| Crystal | Space group | Case | Method | Remark | Result | observed |
|---|---|---|---|---|---|---|
| In6IrSe2S | P1 | - | r²SCAN+rVV10 | - | elastic constant C11 48.1 GPa; elastic constant C12 29.0 GPa; elastic constant C13 28.9 GPa; elastic constant C22 74.8 GPa; elastic constant C23 43.4 GPa; elastic constant C33 74.2 GPa | - |
| Ga1 Li1 Na2 P2 | Cmce, #64 | - | r²SCAN shifted to the HSE06 gap | - | computed onset energy in excess of the band gap E_g 0.05 eV; absorption threshold for vertical transitions at α = 10 μm⁻¹ 2.94 eV; absorption coefficient at 589 nm from direct transitions 0.00 per μm; ideal solar conversion efficiency of a 0.5 micron thick PV cell without phonon-assisted absorption 15.7 % | - |
| HfWO5 | P-1 | - | HSE06+D3 | - | computed direct band gap 3.39 eV; D_calc 8.77 g/cc | - |
| Ge2 Ir1 La1 Mn1 | I-4m2, #119 | - | r²SCAN+SOC | - | magnetic anisotropy energy density 2.17 MJ/m³; magnetic anisotropy energy (MAE) 1.3 meV per magnetic atom | - |
| Ga1 P1 Ti2 | Cmcm, #63 | - | DFT (r2SCAN) | - | computed band gap 0.00 eV | - |
| Au3 Cu1 | Pm-3m, #221 | (111)-plane biaxial strain: +1% | DFT (r2SCAN) | - | computed band gap 0.00 eV | unstrained Au3 Cu1 (ordered L1_2, Pm-3m): band gap 0 eV (metallic, no gap) |
| Al1 Co1 Ge1 | P4/nmm, #129 | - | DFT (r2SCAN) | metallic, and in good metals electrons carry most of the heat | bulk/shear modulus ratio 1.66; compressional wave velocity 6.20 km s⁻¹; transverse elastic wave velocity v_t 3.59 km s⁻¹; mean sound velocity v_m 3.98 km s⁻¹; Debye temp. 491 K; κ_L,min 1.3 W/mK | - |
| Ca3 Ga1 O1(100) surface | Pm-3m, #221 | - | DFT (r2SCAN) | - | surface energy 0.77 J/m² | - |
| C₁₅H₁₅Br₂Cu₂N₃O₃ | P-1, #2 | - | r²SCAN+rVV10 | - | average QTAIM atomic volume of N 12.6 Å3; average QTAIM atomic volume of H 6.0 Å3; average QTAIM atomic volume of Cu 14.9 Å3; average QTAIM atomic volume of C 8.2 Å3; average QTAIM atomic volume of O 13.9 Å3; average QTAIM atomic volume of Br 36.2 Å3 | - |
| Ag4TeSe | P21 | - | DFT (r2SCAN) | - | D_calc 8.120 g/cc; mean NN distance 2.711 Å; a 7.184 Å; b 4.542 Å; unit cell dimension c 7.997 Å; cell angle beta (conventional cell) 90.51 degrees | - |
| ordered Cd₀.₅Zn₀.₅O | P-4m2, #115 | hole carriers | r²SCAN+SOC | The undoped crystal's own electrons and holes change the coefficient by 10 μV/K or more up to 10¹⁹ per cm³ at 600 K and up to 10²⁰ at 900 K, and the second set's often at heavier doping and lower temperature too. Those values, of which some even have their sign reversed, hang on the gap, and on giving electrons and holes the same relaxation time. r2SCAN usually makes a gap too narrow. HSE06 gives these bands a gap of 1.44 eV | absolute Seebeck coefficient S(T = 600 K) at doping level N = 1e+18 cm⁻³ -156 uV/K; absolute Seebeck coefficient S(T = 600 K) at doping level N = 1e+19 cm⁻³ 443 uV/K; absolute Seebeck coefficient S(T = 600 K) at doping level N = 1e+20 cm⁻³ 342 uV/K; absolute Seebeck coefficient S(T = 600 K) at doping level N = 1e+21 cm⁻³ 174 uV/K | - |
| SrAcFeO4 | I4mm | spins up-up-down | rev-vdW-DF2 | - | DOS near E_F (about ±0.4 eV) 0.393 states/eV per atom; spin polarization near E_F -11.42 %; highest spin magnetic moment among all atomic sites 3.579 μB; energy difference E − E(ferromagnetic start) 80.24 meV per Fe atom | - |
| HfSeS on WSSe | - | - | r²SCAN+rVV10 with HSE06 band edges | - | CBO (top layer relative to the bottom layer) -1.39 eV | - |
| yttrium chromite | C2/c, #15 | - | r²SCAN+U | - | effective valence band density of states (300 K) 1.8e+20 cm^-3; VB1–VB2 splitting in the spin channel of the VBM 0.00 eV; energy distance to the opposite-spin VBM 0.05 eV | - |
| Ca1 Sc3 Zn4 | P4/mmm, #123 | - | DFT (r2SCAN) | - | resistivity × MFP, worst axis 21.0 ×10⁻¹⁶ Ω m² | - |
| Cs1 Hg1 Se3 Y1 | Cmcm, #63 | cell and ions relaxed in r2SCAN+rVV10 | DD-RSH-CAM with spin-orbit coupling | - | computed band gap 2.85 eV | optical gap 2.54 eV (orthorhombic, single crystal, (001) face) |
| Al3 B1 Ta5 | P6₃/mcm, #193 | - | DFT (r2SCAN) | - | mean atomic volume 15.6 Å^3/atom | - |
| lithium monoarsenide | P2₁/c, #14 | hole carriers | HSE06+SOC | - | highest power factor normalised by the relaxation time at 300 K 8.8 ×10¹⁰ W/(m K² s); highest power factor normalised by the relaxation time at 600 K 22 ×10¹⁰ W/(m K² s); highest power factor normalised by the relaxation time at 900 K 36 ×10¹⁰ W/(m K² s) | - |
| HfZr4C5 | I4/m | - | Meep, on r²SCAN | - | 365 nm extinction ratio as a wire-grid polarizer 23.6 dB; 365 nm transmittance as a wire-grid polarizer 66 % | - |
| lanthanum nickel borocarbide | I4/mmm, #139 | - | DFT (r2SCAN) | - | enthalpy of formation -0.47 eV per atom | - |
| Ba1 Pd2 Sn2 | P4/nmm, #129 | - | DFT-PBEsol | - | enthalpy of formation -0.75 eV per atom | - |
| barium iron tantalate | Fm-3m, #225 | - | hybrid DFT (HSE06) | not the ground state | mean atomic volume 13.3 Å^3/atom | - |
| H1 I1 O1 Sr1 | P6₃mc, #186 | - | DFT (LDA) | - | Debye temperature (elastic) 218.7 K | - |
| Fe1 Ge3 Ir4 Sr2 | P-4m2, #115 | - | DFT-PBEsol | - | mean atomic volume 18.2 Å^3/atom | - |
| Br8 Eu1 Ga2 | C2/m, #12 | - | r²SCAN+rVV10 shifted to the HSE06 gap | - | refractive index in the long-wavelength limit 1.77; high-frequency dielectric constant 3.14; refractive index at 589 nm 1.81; long-wavelength refractive-index anisotropy 0.060; 589 nm birefringence 0.078; absorption threshold for vertical transitions at α = 1 μm⁻¹ 2.71 eV | - |
| Ag1 Ga1 Ge1 O4 | I-4, #82 | - | r²SCAN+SOC | - | r2SCAN-calculated gap including spin-orbit effects 1.56 eV | - |
| LaCdO | P4/nmm | (103) surface | DFT (r2SCAN) | - | surface energy 0.72 J/m² | - |
| Au1 Pd1 Zn1 | Cm, #8 | - | DFT (r2SCAN) | - | elastic constant C46 -2.6 GPa | - |
| Bi1 Ga2 Mn1 O8 | Cmmm, #65 | - | PBEsol+DMFT | - | largest long-lived d-shell local moment in the paramagnetic state 2.327 μB; largest instantaneous d-shell magnetic moment 2.734 μB | - |
| ordered Hf₀.₅Zr₀.₅Ag₃ | Pmm2, #25 | - | DFT (r2SCAN) | - | average QTAIM atomic volume of Hf 14.6 Å3; average QTAIM atomic volume of Zr 14.6 Å3; average QTAIM atomic volume of Ag 19.3 Å3 | - |
| Rh4 Sb3 Sn1 | Pm, #6 | - | DFT (r2SCAN) | - | DOS at E_F 0.42 per eV per atom | - |
| Ag1 B1 Co2 O4 | I-42m, #121 | - | DFT (r2SCAN) | not the ground state; doubtful | m_h* (harmonic average over directions) 2.527 mₑ | - |